Calculations on Bi6ZnO8(SO4)2 in C2 with DFT (r2SCAN) yield an effective hole mass along a direction tilted 15° from the c axis of 2.0 m₀, a hole effective mass at 15° from the a* axis of 4.0 m₀ and a b-axis hole effective mass of 12 m₀.
Calculations on the rhombohedral Bi3Se4(0001)/tetragonal SnO(001) interface with r²SCAN+rVV10 yield a minimum distance across the interface d_min of 3.75 Å and a dipole potential step across the interface of 0.54 eV.
With HSE06 with spin–orbit coupling, we obtain for holes in Ba3AlP3 in Cmce a S at carrier concentration 1e+18 cm⁻³ and T = 900 K of 710 μV K⁻¹, a S at carrier concentration 1e+19 cm⁻³ and T = 900 K of 520 μV K⁻¹, a S at carrier concentration 1e+20 cm⁻³ and T = 900 K of 323 μV K⁻¹ and a S at carrier concentration 1e+21 cm⁻³ and T = 900 K of 140 μV K⁻¹.
With r²SCAN+rVV10, we obtain for Li4Ru6Ga2Al5 in I4/mmm a theoretical E_g of 0.00 eV.
With DFT (r2SCAN), we obtain for Dy5Si3B in P63/mcm an average Bader volume of Dy of 17.7 Å³, an average Bader volume of Si of 31.1 Å³ and an average Bader volume of B of 18.3 Å³.
Calculations on Nb2MnSi2 in C2/m with DFT (r2SCAN) yield a theoretical E_g of 0.00 eV.
Calculations on Fm-3m Cu(100) on Pmc21 InGaN2(100) [wurtzite (11-20)] with r²SCAN+rVV10 (remark: this method failed a lab check: work of separation) yield a W_sep of 2.07 J m-2.
Calculations on the (1 1 1) CuIrF6 surface in P-1 (outermost layer a half layer of F, subsurface 2 F and CuIr) with DFT (r2SCAN) yield a local moment on the copper atoms nearest the surface of 0.68 μ_B and a local moment on the iridium atoms nearest the surface of 0.53 μ_B.